Simulation summary

1. BrCsF2Tl (space group Imm2): PET-MAD-S 1.6 (machine-learned potential) unit cell volume 555.2 Å³, number of atoms in the cell 20
2. Ag2In9Rb (space group I4_1/amd): r2SCAN unit cell volume 1260 Å³, number of formula units Z 4, volume per atom 26.26 Å³
3. Mg2Bi2AsP (space group C2): PBEsol unit cell volume 314.0 Å³, number of formula units Z 2
4. CdTe4Tl2 (space group I-4): r2SCAN+rVV10 unit cell volume 503.3 Å³, number of atoms in the cell 14, volume per atom 35.95 Å³
5. In2N6Sc3Y (space group Pmm2): PBEsol unit cell volume 146.4 Å³, number of formula units Z 1
6. Li5P2Pt2 (space group R-3m): r2SCAN unit cell volume (hexagonal axes, 27 atoms) 372.6 Å³
7. Ca3NiO6Ti (space group R-3c): r2SCAN unit cell volume (hexagonal axes) 788.1 Å³, number of formula units Z 6, volume per atom 11.94 Å³
8. half-Heusler YAuSn (space group F-43m): r2SCAN unit cell volume (12 atoms) 300.5 Å³
9. B4NiV4 (space group Immm): PBEsol unit cell volume (Z = 2) 163.4 Å³
10. CoGe2 (space group I4/mmm): r2SCAN unit cell volume 83.37 Å³, number of atoms in the cell 6
11. Al2Co3Ir3 (space group P-6m2): LDA (remark: doubtful) unit cell volume 98.79 Å³, number of atoms in the cell 8
12. La2O8SbTa (space group Cm): PBEsol unit cell volume 324.2 Å³, number of formula units Z 2
13. S2Se4TaTe2V3 (space group P3m1): rev-vdW-DF2 unit cell volume 507.3 Å³, number of atoms in the cell 24, volume per atom 21.14 Å³
14. π-BO3Y: r2SCAN0 unit cell volume 644.4 Å³, number of atoms in the cell 60
15. Sc5InN6 (space group Cmmm): SevenNet-0 (machine-learned potential) unit cell volume (24 atoms) 281.6 Å³
16. AlInSe3 (space group Cmc2_1): r2SCAN+D3(BJ) unit cell volume (Z = 4) 512.0 Å³, volume per atom 25.60 Å³
17. H3PTc4 (space group R3m): r2SCAN unit cell volume (hexagonal axes) 224.4 Å³, number of atoms in the cell 24
18. InNSr (space group P4/nmm): LDA unit cell volume 118.1 Å³, number of atoms in the cell 6, volume per atom 19.68 Å³
19. ordered In0.5Al0.5As0.5P0.5 (space group Pmm2): PET-OMat-S (machine-learned potential) unit cell volume 99.28 Å³, number of atoms in the cell 4
20. B12Ga3IK3S12Sm (space group P6_322): rev-vdW-DF2 unit cell volume (Z = 2) 1333 Å³
21. Ir5Sc2Ta3 (space group Cmcm): r2SCAN unit cell volume (Z = 4) 658.8 Å³
22. ErGaNd4Ni2 (space group I4/mcm): PBE unit cell volume (32 atoms) 804.2 Å³
23. AlBaBeI7 (space group P1): r2SCAN+rVV10 unit cell volume 417.7 Å³, number of formula units Z 1
24. Li2ZnGeTe4 (space group I-4): SCAN+rVV10 unit cell volume (16 atoms) 468.5 Å³